According to DFT-r2SCAN, La1 Mg3 Pd1 (P21/m) has a N_5d(E_F) of La in states/(eV·La atom) of 0.94, a N_4f(E_F) of La in states/(eV·La atom) of 0.095 and a N_4d(E_F) of Pd in states/(eV·Pd atom) of 0.11.
According to DFT-r2SCAN, Ca2Cu2Sn3 (C2/m) has a N_3d(E_F) of Ca in states/(eV·Ca atom) of 0.49, a N_3d(E_F) of Cu in states/(eV·Cu atom) of 0.11, a N_5s(E_F) of Sn in states/(eV·Sn atom) of 0.077 and a N_5p(E_F) of Sn in states/(eV·Sn atom) of 0.45.
According to DFT-r2SCAN, P2 Rh1 Ti6 (P-62m) has a N_3d(E_F) of Ti in states/(eV·Ti atom) of 1.15, a N_4d(E_F) of Rh in states/(eV·Rh atom) of 0.26 and a N_3p(E_F) of P in states/(eV·P atom) of 0.069.
According to DFT-r2SCAN, Ce2Fe17H3 (R-3m) has a N_5d(E_F) of Ce in states/(eV·Ce atom) of 0.36, a N_4f(E_F) of Ce in states/(eV·Ce atom) of 1.88, a N_3d(E_F) of Fe in states/(eV·Fe atom) of 0.45 and a N_1s(E_F) of H in states/(eV·H atom) of 0.057.
At the DFT-r2SCAN level, MnFeN2 (I-42d) shows a N_3d(E_F) of Mn in states/(eV·Mn atom) of 0.50, a N_3d(E_F) of Fe in states/(eV·Fe atom) of 0.53 and a N_2p(E_F) of N in states/(eV·N atom) of 0.13.
At the DFT-r2SCAN level, As3 Hf2 Si1 (P-4m2) shows a N_5d(E_F) of Hf in states/(eV·Hf atom) of 0.29, a N_3p(E_F) of Si in states/(eV·Si atom) of 0.17, a N_4s(E_F) of As in states/(eV·As atom) of 0.020 and a N_4p(E_F) of As in states/(eV·As atom) of 0.23.
At the DFT-r2SCAN level, ZrAu4In (Cmmm) shows a N_4d(E_F) of Zr in states/(eV·Zr atom) of 0.45, a N_5d(E_F) of Au in states/(eV·Au atom) of 0.041, a N_5s(E_F) of In in states/(eV·In atom) of 0.061 and a N_5p(E_F) of In in states/(eV·In atom) of 0.10.
According to DFT-r2SCAN, B1 Mg1 Ni3 (Pm-3m) has a N_3d(E_F) of Ni in states/(eV·Ni atom) of 0.72 and a N_2p(E_F) of B in states/(eV·B atom) of 0.42.
At the DFT-r2SCAN level, Ba2 Ge3 In1 Pt4 (P-4m2) shows a N_5d(E_F) of Ba in states/(eV·Ba atom) of 0.57, a N_5d(E_F) of Pt in states/(eV·Pt atom) of 0.35, a N_5s(E_F) of In in states/(eV·In atom) of 0.049, a N_5p(E_F) of In in states/(eV·In atom) of 0.68, a N_4s(E_F) of Ge in states/(eV·Ge atom) of 0.064 and a N_4p(E_F) of Ge in states/(eV·Ge atom) of 0.61.
At the DFT-r2SCAN level, Ag1 La4 Sn8 (Pmm2) shows a N_5d(E_F) of La in states/(eV·La atom) of 0.59, a N_4f(E_F) of La in states/(eV·La atom) of 0.067, a N_4d(E_F) of Ag in states/(eV·Ag atom) of 0.093, a N_5s(E_F) of Sn in states/(eV·Sn atom) of 0.029 and a N_5p(E_F) of Sn in states/(eV·Sn atom) of 0.31.
At the DFT-r2SCAN level, RbMn5Se8 (C2/m) shows a N_3d(E_F) of Mn in states/(eV·Mn atom) of 0.32 and a N_4p(E_F) of Se in states/(eV·Se atom) of 0.56.
At the DFT-r2SCAN level, N1 Nb2 O5 Sr2 (P4/mmm) shows a N_4d(E_F) of Sr in states/(eV·Sr atom) of 0.034, a N_4d(E_F) of Nb in states/(eV·Nb atom) of 0.82, a N_2p(E_F) of O in states/(eV·O atom) of 0.037 and a N_2p(E_F) of N in states/(eV·N atom) of 0.017.
At the DFT-r2SCAN level, Al10 La1 Mn2 (Cmcm) shows a N_5d(E_F) of La in states/(eV·La atom) of 0.47, a N_4f(E_F) of La in states/(eV·La atom) of 0.11, a N_3d(E_F) of Mn in states/(eV·Mn atom) of 0.83 and a N_3p(E_F) of Al in states/(eV·Al atom) of 0.18.
At the DFT-r2SCAN level, Bi1 Ti3 (Cmcm) shows a N_3d(E_F) of Ti in states/(eV·Ti atom) of 0.82, a N_6s(E_F) of Bi in states/(eV·Bi atom) of 0.005 and a N_6p(E_F) of Bi in states/(eV·Bi atom) of 0.083.
According to DFT-r2SCAN, CsCl-type HoMg has a N_5d(E_F) of Ho in states/(eV·Ho atom) of 1.82.
At the DFT-r2SCAN level, Ca1 Ga2 Pd4 Y2 (C2/m) shows a N_3d(E_F) of Ca in states/(eV·Ca atom) of 0.24, a N_4d(E_F) of Y in states/(eV·Y atom) of 0.73, a N_4d(E_F) of Pd in states/(eV·Pd atom) of 0.20, a N_4s(E_F) of Ga in states/(eV·Ga atom) of 0.047 and a N_4p(E_F) of Ga in states/(eV·Ga atom) of 0.64.
According to DFT-r2SCAN, In3 Ir1 Sc3 Sn2 (P-62m) has a N_3d(E_F) of Sc in states/(eV·Sc atom) of 0.63, a N_5d(E_F) of Ir in states/(eV·Ir atom) of 0.14, a N_5s(E_F) of In in states/(eV·In atom) of 0.018, a N_5p(E_F) of In in states/(eV·In atom) of 0.11, a N_5s(E_F) of Sn in states/(eV·Sn atom) of 0.010 and a N_5p(E_F) of Sn in states/(eV·Sn atom) of 0.077.
At the DFT-r2SCAN level, Ag2 La3 Sn4 (C2/m) shows a N_5d(E_F) of La in states/(eV·La atom) of 0.75, a N_4f(E_F) of La in states/(eV·La atom) of 0.056, a N_4d(E_F) of Ag in states/(eV·Ag atom) of 0.039, a N_5s(E_F) of Sn in states/(eV·Sn atom) of 0.023 and a N_5p(E_F) of Sn in states/(eV·Sn atom) of 0.16.
According to DFT-r2SCAN, Fe2 La2 Mg1 (Cmmm) has a N_5d(E_F) of La in states/(eV·La atom) of 0.66, a N_4f(E_F) of La in states/(eV·La atom) of 0.072 and a N_3d(E_F) of Fe in states/(eV·Fe atom) of 0.46.
According to DFT-r2SCAN, Ga4 Ir1 La2 Rh3 (P-4m2) has a N_5d(E_F) of La in states/(eV·La atom) of 0.70, a N_4f(E_F) of La in states/(eV·La atom) of 0.073, a N_4d(E_F) of Rh in states/(eV·Rh atom) of 0.25, a N_5d(E_F) of Ir in states/(eV·Ir atom) of 0.25, a N_4s(E_F) of Ga in states/(eV·Ga atom) of 0.050 and a N_4p(E_F) of Ga in states/(eV·Ga atom) of 0.31.
At the DFT-r2SCAN level, Pd2 Se2 Te1 (P21/m) shows a N_4d(E_F) of Pd in states/(eV·Pd atom) of 0.42, a N_5s(E_F) of Te in states/(eV·Te atom) of 0.048, a N_5p(E_F) of Te in states/(eV·Te atom) of 0.35 and a N_4p(E_F) of Se in states/(eV·Se atom) of 0.46.
At the DFT-r2SCAN level, In1 Pd1 Ti2 (P21/m) shows a N_3d(E_F) of Ti in states/(eV·Ti atom) of 0.73, a N_4d(E_F) of Pd in states/(eV·Pd atom) of 0.22, a N_5s(E_F) of In in states/(eV·In atom) of 0.022 and a N_5p(E_F) of In in states/(eV·In atom) of 0.30.
At the DFT-r2SCAN level, Ir1 Pd2 Pt3 (C2/m) shows a N_5d(E_F) of Ir in states/(eV·Ir atom) of 2.01, a N_4d(E_F) of Pd in states/(eV·Pd atom) of 1.31 and a N_5d(E_F) of Pt in states/(eV·Pt atom) of 1.46.
At the DFT-r2SCAN level, Co2 Pd1 Pt6 (C2/m) shows a N_3d(E_F) of Co in states/(eV·Co atom) of 0.92, a N_4d(E_F) of Pd in states/(eV·Pd atom) of 0.78 and a N_5d(E_F) of Pt in states/(eV·Pt atom) of 0.79.
According to DFT-r2SCAN, Ag3 Al1 Ga1 Zn1 (P21/m) has a N_4d(E_F) of Ag in states/(eV·Ag atom) of 0.046, a N_3d(E_F) of Zn in states/(eV·Zn atom) of 0.006, a N_4s(E_F) of Ga in states/(eV·Ga atom) of 0.10, a N_4p(E_F) of Ga in states/(eV·Ga atom) of 0.29 and a N_3p(E_F) of Al in states/(eV·Al atom) of 0.29.
According to DFT-r2SCAN, Fe4 Hf5 Mn1 (P4/mmm) has a N_5d(E_F) of Hf in states/(eV·Hf atom) of 0.43, a N_3d(E_F) of Mn in states/(eV·Mn atom) of 1.04 and a N_3d(E_F) of Fe in states/(eV·Fe atom) of 0.35.
According to r2SCAN+rVV10, Ac4 Ir2 Se1 (R-3m) has a N_6d(E_F) of Ac in states/(eV·Ac atom) of 0.21, a N_5f(E_F) of Ac in states/(eV·Ac atom) of 0.030, a N_5d(E_F) of Ir in states/(eV·Ir atom) of 0.026 and a N_4p(E_F) of Se in states/(eV·Se atom) of 0.016.
According to DFT-r2SCAN, Bi1 Sb1 Ti4 (I4mm) has a N_3d(E_F) of Ti in states/(eV·Ti atom) of 0.70, a N_6s(E_F) of Bi in states/(eV·Bi atom) of 0.007, a N_6p(E_F) of Bi in states/(eV·Bi atom) of 0.092, a N_5s(E_F) of Sb in states/(eV·Sb atom) of 0.004 and a N_5p(E_F) of Sb in states/(eV·Sb atom) of 0.083.
According to DFT-r2SCAN, B2 Ir5 Mg2 Zn1 (P4/mbm) has a N_5d(E_F) of Ir in states/(eV·Ir atom) of 0.37, a N_3d(E_F) of Zn in states/(eV·Zn atom) of 0.028 and a N_2p(E_F) of B in states/(eV·B atom) of 0.19.
At the DFT-r2SCAN level, Au3 La2 Pd1 (Pmm2) shows a N_5d(E_F) of La in states/(eV·La atom) of 1.02, a N_4f(E_F) of La in states/(eV·La atom) of 0.12, a N_4d(E_F) of Pd in states/(eV·Pd atom) of 0.14 and a N_5d(E_F) of Au in states/(eV·Au atom) of 0.058.
At the DFT-r2SCAN level, Mg3 Nb1 Pd12 (P4/mmm) shows a N_4d(E_F) of Nb in states/(eV·Nb atom) of 0.97 and a N_4d(E_F) of Pd in states/(eV·Pd atom) of 0.79.
According to DFT-r2SCAN, Ca1 Pt4 Sc3 (P4/mmm) has a N_3d(E_F) of Ca in states/(eV·Ca atom) of 0.24, a N_3d(E_F) of Sc in states/(eV·Sc atom) of 0.53 and a N_5d(E_F) of Pt in states/(eV·Pt atom) of 0.21.